crystal	symmetry	theory	volume of the unit cell (16 atoms) [Å³]
AlN₂Sc	Pna2₁, #33	PET-MAD-S 1.6+D3(BJ) (machine-learned potential)	192.3